| Crystal | Space group | System | Functional | Remark | Result |
|---|---|---|---|---|---|
| Ba₅Bi₂OTe | P4/mmm, #123 | holes | r2SCAN + SOC | The undoped crystal's own electrons and holes change the coefficient by 10 μV/K or more up to 10¹⁸ per cm³ at 600 K and up to 10¹⁹ at 900 K, and the second set's often at heavier doping and lower temperature too. Those values hang on the gap, and on giving electrons and holes the same relaxation time. r2SCAN usually makes a gap too narrow | Seebeck coefficient S at T = 600 K and doping concentration 1e+18 cm⁻³ 182 μV K⁻¹; Seebeck coefficient S at T = 600 K and doping concentration 1e+19 cm⁻³ 212 μV K⁻¹; Seebeck coefficient S at T = 600 K and doping concentration 1e+20 cm⁻³ 65 μV K⁻¹ |
| RhSiTe | P2₁/c, #14 | electrons | r2SCAN + SOC | The undoped crystal's own electrons and holes change the coefficient by 10 μV/K or more up to 10¹⁸ per cm³ at 600 K and up to 10¹⁹ at 900 K, and the second set's often at heavier doping and lower temperature too. Those values, of which some even have their sign reversed, hang on the gap, and on giving electrons and holes the same relaxation time. r2SCAN usually makes a gap too narrow. HSE06 gives these bands a gap of 0.95 eV | Seebeck coefficient S at T = 600 K and doping concentration 1e+18 cm⁻³ -542 μV K⁻¹; Seebeck coefficient S at T = 600 K and doping concentration 1e+19 cm⁻³ -403 μV K⁻¹; Seebeck coefficient S at T = 600 K and doping concentration 1e+20 cm⁻³ -242 μV K⁻¹; Seebeck coefficient S at T = 600 K and doping concentration 1e+21 cm⁻³ -132 μV K⁻¹ |